{"formula": "BaAg3Ga", "sg": "Imma", "xc": "r2SCAN", "nearest neighbours (Ag–Ga) [Å]": 2.59, "nearest neighbours (Ba–Ag) [Å]": 3.44}
{"formula": "InGaZnO4", "sg": "P2/m", "case": "vacant Zn site, alloy with ordered site occupancy", "xc": "HSE06", "remark": "shallow levels aren't counted", "lowest stable charge [e]": -2}
{"formula": "Cu2PtO4", "sg": "C2/m", "xc": "r2SCAN", "states at Fermi level with spin-orbit coupling [per eV per atom]": 0.21, "cohesive energy with spin-orbit coupling [eV/atom]": 4.09}
{"formula": "Zr5Sn3", "sg": "P6_3/mcm", "xc": "r2SCAN", "volume [Å³ per atom]": 23}
{"formula": "C14H10CuO4", "sg": "P2_1/c", "xc": "r2SCAN+rVV10 shifted to the HSE06 gap", "onset of direct absorption at 1 per μm [eV]": 3.66, "computed onset above band gap [eV]": 0.65, "onset of direct absorption at 10 per μm [eV]": 3.71, "direct absorption at 589 nm [per μm]": 0.00, "efficiency of an ideal solar cell 0.5 μm thick by direct absorption [%]": 1.0}
{"formula": "Ca3WO6", "sg": "P21/c", "case": "interstitial O", "xc": "r2SCAN with HSE06 band edges", "remark": "further charges may be stable", "unpaired electrons (charge +2)": 0.00, "unpaired electrons (charge +1)": 1, "unpaired electrons (charge 0)": 0.00, "unpaired electrons (charge -2)": 0.00}
{"formula": "Sc3Hf2Co2", "sg": "C2/m", "xc": "r2SCAN", "magnetic moment [μB per atom]": 0.0}
{"formula": "LaMoO4", "sg": "Cmcm", "xc": "HSE06", "computed least direct gap [eV]": 2.00}
{"formula": "ordered Cd0.5Zn0.5Se", "sg": "Cm", "case": "interstitial H atom, in the growth limit that most favours this defect", "xc": "r2SCAN+rVV10 with HSE06 band edges", "formation energy with Fermi level in mid gap [eV]": 1.74}
{"formula": "GdCuO3", "sg": "R-3c", "xc": "r2SCAN", "field gradient Vzz (Gd) [×10²¹ V/m²]": 16.8, "field gradient's asymmetry (Gd)": 0.00, "quadrupole coupling size (Gd) [MHz]": 515, "highest NQR line (Gd) [MHz]": 258, "field gradient Vzz (Cu) [×10²¹ V/m²]": -0.31, "field gradient's asymmetry (Cu)": 0.00}
{"formula": "CuBrCl", "sg": "Cm", "xc": "r2SCAN+rVV10", "electron mass within layers [m_e]": 5.7, "electron density of states mass [m_e]": 10, "effective density of conduction states at 300 K [per cm³]": 8e+20, "distance to the next conduction band of its spin [eV]": 0.00, "hole mass [m_e]": 2.6, "hole mass within layers [m_e]": 3.0}
{"formula": "C19H15N3O2", "sg": "P-1", "xc": "r2SCAN+rVV10", "electron density of states mass [m_e]": 4.9, "effective density of conduction states at 300 K [per cm³]": 2.7e+20, "distance to the next conduction band [eV]": 0.17, "hole mass [m_e]": 17, "hole density of states mass [m_e]": 9.1, "effective density of valence states at 300 K [per cm³]": 6.8e+20}
{"formula": "Dy2Ni12P7", "sg": "P-6", "xc": "r2SCAN", "resistivity times mean free path along worst axis [×10⁻¹⁶ Ω m²]": 59.7}
{"formula": "Ba2UCmO6", "sg": "Fm-3m", "xc": "r2SCAN+U", "volume [Å³ per atom]": 17}
{"formula": "BaMn2TiSi2O10", "sg": "P2_1/m", "xc": "r2SCAN+U", "Curie temperature [K]": 187, "mean field temperature [K]": 434, "Curie Weiss temperature [K]": 433, "magnon bandwidth [meV]": 107}
{"formula": "Ca5P8", "sg": "C2/m", "xc": "GW (G₀W₀@r2SCAN)", "computed band gap [eV]": 2.2}
{"formula": "LiNbO3-type ZnGeO3", "xc": "PET-OMAD-S+D3(BJ) (machine-learned potential)", "mean lattice thermal conductivity at 300 K [W/(m K)]": 10.07, "lattice thermal conductivity across the c axis at 300 K [W/(m K)]": 9.865, "lattice thermal conductivity along the c axis at 300 K [W/(m K)]": 10.47, "mean lattice thermal conductivity at 300 K with a single isotope of each element [W/(m K)]": 10.26}
{"formula": "geikielite (MgTiO3)", "sg": "R-3", "xc": "harmonic phonons in HSE06 (as a correction to r2SCAN's)", "mean phonon frequency by HSE06 [cm⁻¹]": 406, "zero-point energy by HSE06 [meV per atom]": 75.5, "lowest phonon among the waves that double the cell (negative if imaginary) by HSE06 [cm⁻¹]": 132, "top of the phonon spectrum by HSE06 [cm⁻¹]": 813, "root-mean-square displacement of Ti along one axis at 0 K by HSE06 [Å]": 0.0377, "mean force constant of Ti by HSE06 [N/m]": 415}
{"formula": "GdYO2", "sg": "R-3m", "xc": "r2SCAN", "field gradient Vzz (Gd) [×10²¹ V/m²]": -52.5, "field gradient's asymmetry (Gd)": 0.01, "quadrupole coupling size (Gd) [MHz]": 1612, "highest NQR line (Gd) [MHz]": 806, "field gradient Vzz (Y) [×10²¹ V/m²]": 10.4, "field gradient's asymmetry (Y)": 0.01}
{"formula": "junction between LaAlO3 and CaSn0.75Ge0.25O3, coherently strained to (001)-oriented LaAlO3", "xc": "a dielectric-dependent hybrid with spin–orbit coupling", "remark": "this method failed a lab check: barrier for electrons", "electron barrier from the first layer into the second [eV]": -0.947}
{"formula": "Y11Ni4Zn9", "sg": "Cmmm", "xc": "r2SCAN", "electrons per atom (filled shells, Y 4d)": 2.5, "band centre from the Fermi level (filled shells, Y 4d) [eV]": -1.76, "electrons per atom (filled shells, Ni 3d)": 8.9, "band centre from the Fermi level (filled shells, Ni 3d) [eV]": -1.96, "electrons per atom (filled shells, Zn 3d)": 9.9, "band centre from the Fermi level (filled shells, Zn 3d) [eV]": -7.08}
{"formula": "Zr2AsPS2", "sg": "Imm2", "case": "As 3d core level, reference: arsenic, in space group 166", "xc": "r2SCAN", "binding energy from the Fermi level [eV]": 40.16, "binding energy shift [eV]": -1.54, "initial state part of the shift [eV]": -1.50, "screening part of the shift [eV]": -0.04}
{"formula": "YFeRh4Ga2", "sg": "P4/mmm", "xc": "r2SCAN", "elastic constant (C11) [GPa]": 264, "elastic constant (C12) [GPa]": 128, "elastic constant (C13) [GPa]": 146, "elastic constant (C33) [GPa]": 230, "elastic constant (C44) [GPa]": 73.0, "elastic constant (C66) [GPa]": 92.2}
{"formula": "Y2Cr2O7", "sg": "I4_1/a", "xc": "r2SCAN+U", "mean Bader charge (Y) [e]": 2.25, "mean Bader charge (Cr) [e]": 2.12, "mean Bader charge (O) [e]": -1.25}